## La4PdO7 [C2/m, No. 12]
r2SCAN results
nearest neighbours (Pd–O): 2.03 Å
nearest neighbours (La–O): 2.30 Å

## Mg2Pt9Zn [P4/mmm, No. 123]
r2SCAN results
computed band gap: 0.00 eV

## CaCrMnP2 [I-4m2]
r2SCAN results
bulk modulus: 58 GPa

## ScNb2Zn6 [P6/mmm, No. 191]
r2SCAN results
site moments (Sc): 0.14 μB
site moments (Nb): 0.09 μB

## S4I2O15 [P1, No. 1], holes
r2SCAN with spin–orbit coupling results
remark: The holes are so heavy that they may hop rather than move in bands, which the calculation assumes
Seebeck coefficient at 300 K (doping 1e+18 per cm³): 645 μV/K
Seebeck coefficient at 300 K (doping 1e+19 per cm³): 447 μV/K
Seebeck coefficient at 300 K (doping 1e+20 per cm³): 252 μV/K
Seebeck coefficient at 300 K (doping 1e+21 per cm³): 80 μV/K

## Sr3CaMn2O8 [P4mm, No. 99]
r2SCAN+U and HSE06 results
largest shear thickness coupling k2: 0.5 %
largest clamped film e31f: 0.41 C/m²
largest harvesting figure: 0.82 GPa

## MgCd7Te16 [P-1, No. 2]
r2SCAN+rVV10 results
lattice thermal conductivity along a at 300 K by the Boltzmann equation in r2SCAN: 0.76 W/(m K)
lattice thermal conductivity along b at 300 K by the Boltzmann equation in r2SCAN: 0.74 W/(m K)
lattice thermal conductivity along c at 300 K by the Boltzmann equation in r2SCAN: 0.75 W/(m K)
free path beyond which half of the heat is carried at 300 K by the Boltzmann equation in r2SCAN: 34.8 nm
mean lattice thermal conductivity with one isotope of each element at 300 K by the Boltzmann equation in r2SCAN: 0.75 W/(m K)
share of the heat-carrying phonons' scattering that is by four-phonon collisions at 300 K by the Boltzmann equation in r2SCAN: 9.9 %

## NbCoRhZn [F-43m]
r2SCAN results
colour CIELAB (L*): 79
colour CIELAB (a*): -1
colour CIELAB (b*): -2
colour CIELAB (C*): 3

## Cs2K2OCl2 [I4/mmm, No. 139]
r2SCAN+rVV10 results
quadrupole coupling size (K): 13.2 MHz
highest NQR line (K): 6.64 MHz
field gradient Vzz (O): -0.31 ×10²¹ V/m²
field gradient's asymmetry (O): 0.00
quadrupole coupling size (O): 0.192 MHz
highest NQR line (O): 0.058 MHz

## Ba2CaIn2P4 (001) surface [C2/m, No. 12], outermost layer Ba, subsurface P, from the bulk band edges
r2SCAN+rVV10 results
remark: The ionisation energy lies outside the usual range, so it may be wrong
surface electron affinity: 0.97 eV

## CdBr2, sheet, two layers, parallel, Br over Br
LDA results
binding energy of the two layers: 0.058 J/m²

## molybdenum dinitride (10-12) surface [P63/mmc, No. 194], outermost layer MoN2, subsurface MoN2, from the bulk band edges
r2SCAN results
surface electron affinity: 3.80 eV